Within HSE06+SOC, LaCoAl₄ [Pmma, No. 51] is found to have an intrinsic electrical conductivity in the c direction divided by the relaxation time at room temperature of 82 ×10¹⁸ per Ω m s, an intrinsic electrical conductivity in the c direction divided by the relaxation time at 600 K of 85 ×10¹⁸ per Ω m s and an intrinsic electrical conductivity in the c direction divided by the relaxation time at 900 K of 88 ×10¹⁸ per Ω m s.

Within r2SCAN+SOC, ordered InAs₀.₅P₀.₅ [I-42d, No. 122] (remark: The undoped crystal's own electrons and holes change the coefficient by 10 μV/K or more up to 10¹⁸ per cm³ at 600 K and up to 10¹⁹ at 900 K, and the second set's often at heavier doping and lower temperature too. Those values hang on the gap, and on giving electrons and holes the same relaxation time. r2SCAN usually makes a gap too narrow. HSE06 gives these bands a gap of 0.88 eV) is found to have an undoped conductivity σ along lattice vector a divided by scattering time τ at room temperature of 2.7e-05 ×10¹⁸ per Ω m s, an undoped conductivity σ along lattice vector a divided by scattering time τ at 600 K of 0.016 ×10¹⁸ per Ω m s, an undoped conductivity σ along lattice vector a divided by scattering time τ at 900 K of 0.17 ×10¹⁸ per Ω m s, an intrinsic electrical conductivity in the c direction divided by the relaxation time at room temperature of 2.7e-05 ×10¹⁸ per Ω m s, an intrinsic electrical conductivity in the c direction divided by the relaxation time at 600 K of 0.017 ×10¹⁸ per Ω m s and an intrinsic electrical conductivity in the c direction divided by the relaxation time at 900 K of 0.18 ×10¹⁸ per Ω m s.

Within r2SCAN+SOC, Mg₂PdO₄ [Imma, No. 74] (remark: The undoped crystal's own electrons and holes change the coefficient by 10 μV/K or more up to 10¹⁹ per cm³ at 900 K, and the second set's often at heavier doping and lower temperature too. Those values hang on the gap, and on giving electrons and holes the same relaxation time. r2SCAN usually makes a gap too narrow. HSE06 gives these bands a gap of 2.47 eV) is found to have an undoped conductivity σ along lattice vector a divided by scattering time τ at 600 K of 0.00045 ×10¹⁸ per Ω m s, an undoped conductivity σ along lattice vector a divided by scattering time τ at 900 K of 0.027 ×10¹⁸ per Ω m s, an undoped conductivity σ along lattice vector b divided by scattering time τ at 600 K of 0.00035 ×10¹⁸ per Ω m s, an undoped conductivity σ along lattice vector b divided by scattering time τ at 900 K of 0.020 ×10¹⁸ per Ω m s, an intrinsic electrical conductivity in the c direction divided by the relaxation time at 600 K of 0.00030 ×10¹⁸ per Ω m s and an intrinsic electrical conductivity in the c direction divided by the relaxation time at 900 K of 0.016 ×10¹⁸ per Ω m s.

chalcopyrite AgInTe₂ was studied in HSE06+SOC, where its undoped conductivity σ along lattice vector a divided by scattering time τ at 600 K equals 0.0012 ×10¹⁸ per Ω m s, its undoped conductivity σ along lattice vector a divided by scattering time τ at 900 K equals 0.029 ×10¹⁸ per Ω m s, its intrinsic electrical conductivity in the c direction divided by the relaxation time at 600 K equals 0.0013 ×10¹⁸ per Ω m s and its intrinsic electrical conductivity in the c direction divided by the relaxation time at 900 K equals 0.029 ×10¹⁸ per Ω m s.

BiMgTeO₆ [P-31c, No. 163] was studied in r2SCAN+SOC (remark: The undoped crystal's own electrons and holes change the coefficient by 10 μV/K or more up to 10²¹ per cm³ at 300 K, up to 10²¹ at 600 K and up to 10²¹ at 900 K, and the second set's often at heavier doping and lower temperature too. Those values hang on the overlap, and on giving electrons and holes the same relaxation time. r2SCAN can close a real gap. HSE06 gives these bands no gap), where its undoped conductivity σ along lattice vector a divided by scattering time τ at room temperature equals 77 ×10¹⁸ per Ω m s, its undoped conductivity σ along lattice vector a divided by scattering time τ at 600 K equals 92 ×10¹⁸ per Ω m s, its undoped conductivity σ along lattice vector a divided by scattering time τ at 900 K equals 96 ×10¹⁸ per Ω m s, its intrinsic electrical conductivity in the c direction divided by the relaxation time at room temperature equals 140 ×10¹⁸ per Ω m s, its intrinsic electrical conductivity in the c direction divided by the relaxation time at 600 K equals 150 ×10¹⁸ per Ω m s and its intrinsic electrical conductivity in the c direction divided by the relaxation time at 900 K equals 160 ×10¹⁸ per Ω m s.

Within HSE06+SOC, AsSeS [C2/m, No. 12] is found to have an intrinsic conductivity per unit relaxation time (σ/τ) along the best-conducting principal axis at T = 600 K of 0.019 ×10¹⁸ per Ω m s, an intrinsic conductivity per unit relaxation time (σ/τ) along the best-conducting principal axis at T = 900 K of 0.37 ×10¹⁸ per Ω m s, a second-largest eigenvalue of the σ/τ tensor at zero doping and 600 K of 0.0093 ×10¹⁸ per Ω m s, a second-largest eigenvalue of the σ/τ tensor at zero doping and 900 K of 0.16 ×10¹⁸ per Ω m s, an undoped σ/τ along the least conducting axis at 600 K of 0.0087 ×10¹⁸ per Ω m s and an undoped σ/τ along the least conducting axis at 900 K of 0.15 ×10¹⁸ per Ω m s.

Within HSE06+SOC, Cd₃BeTe₄ [I-42m, No. 121] is found to have a relaxation-time-normalized electrical conductivity of the undoped crystal at 900 K of 5.2e-05 ×10¹⁸ per Ω m s.

Within HSE06+SOC, ZnGeAsP [Cc] is found to have an intrinsic conductivity per unit relaxation time (σ/τ) along the best-conducting principal axis at T = 900 K of 0.00052 ×10¹⁸ per Ω m s, a second-largest eigenvalue of the σ/τ tensor at zero doping and 900 K of 0.00050 ×10¹⁸ per Ω m s and an undoped σ/τ along the least conducting axis at 900 K of 0.00050 ×10¹⁸ per Ω m s.

Within r2SCAN+SOC, ordered MgSiAs₁.₅P₀.₅ [C2, No. 5] is found to have a relaxation-time-normalized electrical conductivity of the undoped crystal at 900 K of 0.00044 ×10¹⁸ per Ω m s.

Within r2SCAN+SOC, PtSe2 [R-3m] (remark: The undoped crystal's own electrons and holes change the coefficient by 10 μV/K or more up to 10¹⁹ per cm³ at 300 K, up to 10²⁰ at 600 K and up to 10²⁰ at 900 K, and the second set's often at heavier doping and lower temperature too. Those values, of which some even have their sign reversed, hang on the gap, and on giving electrons and holes the same relaxation time. r2SCAN usually makes a gap too narrow. HSE06 gives these bands a gap of 0.46 eV) is found to have an undoped conductivity σ along lattice vector a divided by scattering time τ at room temperature of 0.098 ×10¹⁸ per Ω m s, an undoped conductivity σ along lattice vector a divided by scattering time τ at 600 K of 2.0 ×10¹⁸ per Ω m s, an undoped conductivity σ along lattice vector a divided by scattering time τ at 900 K of 6.8 ×10¹⁸ per Ω m s, an intrinsic electrical conductivity in the c direction divided by the relaxation time at room temperature of 0.16 ×10¹⁸ per Ω m s, an intrinsic electrical conductivity in the c direction divided by the relaxation time at 600 K of 2.5 ×10¹⁸ per Ω m s and an intrinsic electrical conductivity in the c direction divided by the relaxation time at 900 K of 7.4 ×10¹⁸ per Ω m s.

Within HSE06+SOC, LaCuMgSe₃ [P2₁/m, No. 11] is found to have an intrinsic conductivity per unit relaxation time (σ/τ) along the best-conducting principal axis at T = 900 K of 0.00092 ×10¹⁸ per Ω m s, a second-largest eigenvalue of the σ/τ tensor at zero doping and 900 K of 0.00069 ×10¹⁸ per Ω m s and an undoped σ/τ along the least conducting axis at 900 K of 0.00018 ×10¹⁸ per Ω m s.

minium (Pb₃O₄) was studied in r2SCAN+SOC, where its undoped conductivity σ along lattice vector a divided by scattering time τ at 900 K equals 0.00090 ×10¹⁸ per Ω m s and its intrinsic electrical conductivity in the c direction divided by the relaxation time at 900 K equals 0.00091 ×10¹⁸ per Ω m s.

ScNbIr₂Sb₂ [Pmn2₁, No. 31] was studied in r2SCAN+SOC (remark: The undoped crystal's own electrons and holes change the coefficient by 10 μV/K or more up to 10¹⁸ per cm³ at 600 K and up to 10¹⁹ at 900 K, and the second set's often at heavier doping and lower temperature too. Those values, of which some even have their sign reversed, hang on the gap, and on giving electrons and holes the same relaxation time. HSE06 gives these bands a gap of 0.94 eV), where its intrinsic electrical conductivity in the c direction divided by the relaxation time at room temperature equals 6.8e-05 ×10¹⁸ per Ω m s, its intrinsic electrical conductivity in the c direction divided by the relaxation time at 600 K equals 0.037 ×10¹⁸ per Ω m s and its intrinsic electrical conductivity in the c direction divided by the relaxation time at 900 K equals 0.38 ×10¹⁸ per Ω m s.

Within r2SCAN+SOC, BaSr₂CaSb₂O [I4mm, No. 107] (remark: The undoped crystal's own electrons and holes change the coefficient by 10 μV/K or more up to 10¹⁸ per cm³ at 900 K, and the second set's often at heavier doping and lower temperature too. Those values hang on the gap, and on giving electrons and holes the same relaxation time. r2SCAN usually makes a gap too narrow. HSE06 gives these bands a gap of 1.27 eV) is found to have a relaxation-time-normalized electrical conductivity of the undoped crystal at 600 K of 0.00015 ×10¹⁸ per Ω m s and a relaxation-time-normalized electrical conductivity of the undoped crystal at 900 K of 0.0077 ×10¹⁸ per Ω m s.

Within r2SCAN+SOC, LaMgSn₂ [I-42m, No. 121] (remark: The undoped crystal's own electrons and holes change the coefficient by 10 μV/K or more up to 10²¹ per cm³ at 300 K, up to 10²¹ at 600 K and up to 10²¹ at 900 K, and the second set's often at heavier doping and lower temperature too. Those values hang on the overlap, and on giving electrons and holes the same relaxation time. r2SCAN can close a real gap. HSE06 gives these bands no gap) is found to have a relaxation-time-normalized electrical conductivity of the undoped crystal at room temperature of 56 ×10¹⁸ per Ω m s, a relaxation-time-normalized electrical conductivity of the undoped crystal at 600 K of 58 ×10¹⁸ per Ω m s and a relaxation-time-normalized electrical conductivity of the undoped crystal at 900 K of 61 ×10¹⁸ per Ω m s.

Within HSE06+SOC, CaZnGe [P-6m2, No. 187] is found to have an undoped conductivity σ along lattice vector a divided by scattering time τ at room temperature of 110 ×10¹⁸ per Ω m s, an undoped conductivity σ along lattice vector a divided by scattering time τ at 600 K of 110 ×10¹⁸ per Ω m s, an undoped conductivity σ along lattice vector a divided by scattering time τ at 900 K of 110 ×10¹⁸ per Ω m s, an intrinsic electrical conductivity in the c direction divided by the relaxation time at room temperature of 28 ×10¹⁸ per Ω m s, an intrinsic electrical conductivity in the c direction divided by the relaxation time at 600 K of 27 ×10¹⁸ per Ω m s and an intrinsic electrical conductivity in the c direction divided by the relaxation time at 900 K of 26 ×10¹⁸ per Ω m s.

IrAl₃ [P6₃/mmc, No. 194] was studied in HSE06+SOC, where its undoped conductivity σ along lattice vector a divided by scattering time τ at room temperature equals 210 ×10¹⁸ per Ω m s, its undoped conductivity σ along lattice vector a divided by scattering time τ at 600 K equals 210 ×10¹⁸ per Ω m s, its undoped conductivity σ along lattice vector a divided by scattering time τ at 900 K equals 210 ×10¹⁸ per Ω m s, its intrinsic electrical conductivity in the c direction divided by the relaxation time at room temperature equals 250 ×10¹⁸ per Ω m s, its intrinsic electrical conductivity in the c direction divided by the relaxation time at 600 K equals 250 ×10¹⁸ per Ω m s and its intrinsic electrical conductivity in the c direction divided by the relaxation time at 900 K equals 250 ×10¹⁸ per Ω m s.

CuAu-ordered CuInSe₂ was studied in r2SCAN+SOC (remark: The undoped crystal's own electrons and holes change the coefficient by 10 μV/K or more up to 10¹⁹ per cm³ at 300 K, up to 10²⁰ at 600 K and up to 10²⁰ at 900 K, and the second set's often at heavier doping and lower temperature too. Those values, of which some even have their sign reversed, hang on the gap, and on giving electrons and holes the same relaxation time. r2SCAN usually makes a gap too narrow), where its relaxation-time-normalized electrical conductivity of the undoped crystal at room temperature equals 0.46 ×10¹⁸ per Ω m s, its relaxation-time-normalized electrical conductivity of the undoped crystal at 600 K equals 1.4 ×10¹⁸ per Ω m s and its relaxation-time-normalized electrical conductivity of the undoped crystal at 900 K equals 2.8 ×10¹⁸ per Ω m s.

wurtz-stannite AgCd₂GaSe₄ [Pmn2₁, No. 31] was studied in r2SCAN+SOC (remark: The undoped crystal's own electrons and holes change the coefficient by 10 μV/K or more up to 10¹⁸ per cm³ at 900 K, and the second set's often at heavier doping and lower temperature too. Those values hang on the gap, and on giving electrons and holes the same relaxation time. r2SCAN usually makes a gap too narrow. HSE06 gives these bands a gap of 1.46 eV), where its relaxation-time-normalized electrical conductivity of the undoped crystal at 600 K equals 0.00034 ×10¹⁸ per Ω m s and its relaxation-time-normalized electrical conductivity of the undoped crystal at 900 K equals 0.015 ×10¹⁸ per Ω m s.

Within r2SCAN+SOC, Ba2AgBi [Fm-3m] (remark: The undoped crystal's own electrons and holes change the coefficient by 10 μV/K or more up to 10¹⁸ per cm³ at 300 K, up to 10¹⁹ at 600 K and up to 10²⁰ at 900 K, and the second set's often at heavier doping and lower temperature too. Those values, of which some even have their sign reversed, hang on the gap, and on giving electrons and holes the same relaxation time. r2SCAN usually makes a gap too narrow. HSE06 gives these bands a gap of 0.23 eV) is found to have a relaxation-time-normalized electrical conductivity of the undoped crystal at room temperature of 0.086 ×10¹⁸ per Ω m s, a relaxation-time-normalized electrical conductivity of the undoped crystal at 600 K of 2.0 ×10¹⁸ per Ω m s and a relaxation-time-normalized electrical conductivity of the undoped crystal at 900 K of 7.2 ×10¹⁸ per Ω m s.

Within HSE06+SOC, PtP₂S₆ [C2, No. 5] is found to have an intrinsic conductivity per unit relaxation time (σ/τ) along the best-conducting principal axis at T = 900 K of 0.00010 ×10¹⁸ per Ω m s, a second-largest eigenvalue of the σ/τ tensor at zero doping and 900 K of 9.5e-05 ×10¹⁸ per Ω m s and an undoped σ/τ along the least conducting axis at 900 K of 6.5e-05 ×10¹⁸ per Ω m s.

Within r2SCAN+SOC, 6R-PbI₂ is found to have a relaxation-time-normalized electrical conductivity of the undoped crystal at 900 K of 0.00011 ×10¹⁸ per Ω m s.

Within r2SCAN+SOC, monoclinic SiAs [C2/m, No. 12] (remark: The undoped crystal's own electrons and holes change the coefficient by 10 μV/K or more up to 10¹⁸ per cm³ at 900 K, and the second set's often at heavier doping and lower temperature too. Those values hang on the gap, and on giving electrons and holes the same relaxation time. r2SCAN usually makes a gap too narrow. HSE06 gives these bands a gap of 1.52 eV) is found to have a relaxation-time-normalized electrical conductivity of the undoped crystal at 600 K of 0.00010 ×10¹⁸ per Ω m s and a relaxation-time-normalized electrical conductivity of the undoped crystal at 900 K of 0.0087 ×10¹⁸ per Ω m s.

Within r2SCAN+SOC, marcasite-type RuSb₂ [Pnnm, No. 58] (remark: The undoped crystal's own electrons and holes change the coefficient by 10 μV/K or more up to 10¹⁸ per cm³ at 300 K, up to 10²⁰ at 600 K and up to 10²⁰ at 900 K, and the second set's often at heavier doping and lower temperature too. Those values hang on the gap, and on giving electrons and holes the same relaxation time. HSE06 gives these bands a gap of 0.52 eV) is found to have an intrinsic electrical conductivity in the c direction divided by the relaxation time at room temperature of 0.072 ×10¹⁸ per Ω m s, an intrinsic electrical conductivity in the c direction divided by the relaxation time at 600 K of 1.2 ×10¹⁸ per Ω m s and an intrinsic electrical conductivity in the c direction divided by the relaxation time at 900 K of 4.7 ×10¹⁸ per Ω m s.

Within HSE06+SOC, ordered Zr₀.₅Ti₀.₅Se₂ [P2/m, No. 10] is found to have an intrinsic conductivity per unit relaxation time (σ/τ) along the best-conducting principal axis at room temperature of 0.028 ×10¹⁸ per Ω m s, an intrinsic conductivity per unit relaxation time (σ/τ) along the best-conducting principal axis at T = 600 K of 0.81 ×10¹⁸ per Ω m s, an intrinsic conductivity per unit relaxation time (σ/τ) along the best-conducting principal axis at T = 900 K of 3.4 ×10¹⁸ per Ω m s, a second-largest eigenvalue of the σ/τ tensor at zero doping and 300 K of 0.023 ×10¹⁸ per Ω m s, a second-largest eigenvalue of the σ/τ tensor at zero doping and 600 K of 0.74 ×10¹⁸ per Ω m s and a second-largest eigenvalue of the σ/τ tensor at zero doping and 900 K of 3.2 ×10¹⁸ per Ω m s.

Within r2SCAN+SOC, ordered SnSe₀.₅S₀.₅ [Pmn2₁, No. 31] (remark: The undoped crystal's own electrons and holes change the coefficient by 10 μV/K or more up to 10¹⁸ per cm³ at 900 K, and the second set's often at heavier doping and lower temperature too. Those values hang on the gap, and on giving electrons and holes the same relaxation time. r2SCAN usually makes a gap too narrow. HSE06 gives these bands a gap of 1.01 eV) is found to have a relaxation-time-normalized electrical conductivity of the undoped crystal at 600 K of 0.0019 ×10¹⁸ per Ω m s and a relaxation-time-normalized electrical conductivity of the undoped crystal at 900 K of 0.054 ×10¹⁸ per Ω m s.